{"compound": "iridium(III) sulfide", "space_group": "Pbcn, #60", "method": "r²SCAN", "share of the lattice thermal conductivity that is tunnelling between modes at 300 K by the Boltzmann equation in r2SCAN [%]": 0.0, "ratio of the lattice thermal conductivity in r2SCAN at 300 K in the best direction to that in the worst": 1.4, "lattice thermal conductivity in r2SCAN at 300 K in the worst direction [W/(m K)]": 22.38, "mean width of the phonons, as a share of their frequency, in r2SCAN at 300 K [%]": 0.3, "lattice thermal conductivity in its best direction at 300 K by the Boltzmann equation in r2SCAN [W/(m K)]": 31.22, "free path beyond which half of the heat is carried at 300 K by the Boltzmann equation in r2SCAN [nm]": 128.6}
{"compound": "RhYO3", "space_group": "Pnma, #62", "method": "r²SCAN", "share of the lattice thermal conductivity that is tunnelling between modes at 300 K by the Boltzmann equation in r2SCAN [%]": 9, "ratio of the lattice thermal conductivity in r2SCAN at 300 K in the best direction to that in the worst": 1.4, "lattice thermal conductivity in r2SCAN at 300 K in the worst direction [W/(m K)]": 4.26, "mean width of the phonons, as a share of their frequency, in r2SCAN at 300 K [%]": 2.3, "lattice thermal conductivity in its best direction at 300 K by the Boltzmann equation in r2SCAN [W/(m K)]": 6.05, "free path beyond which half of the heat is carried at 300 K by the Boltzmann equation in r2SCAN [nm]": 15.9}
{"compound": "CuLiO", "space_group": "I4/mmm, #139", "method": "Boltzmann equation in r2SCAN", "share of the lattice thermal conductivity that is tunnelling between modes at 300 K by the Boltzmann equation in r2SCAN [%]": 4, "mean lattice thermal conductivity at 300 K by the Boltzmann equation in r2SCAN [W/(m K)]": 7.61, "ratio of the best direction's lattice thermal conductivity to the worst's at 300 K by the Boltzmann equation in r2SCAN": 1.25, "lattice thermal conductivity in its worst direction at 300 K by the Boltzmann equation in r2SCAN [W/(m K)]": 6.51, "mean width of the phonons, as a share of their frequency, at 300 K by the Boltzmann equation in r2SCAN [%]": 2.3, "lattice thermal conductivity in r2SCAN at 300 K in grains of 20 nm [W/(m K)]": 2.9}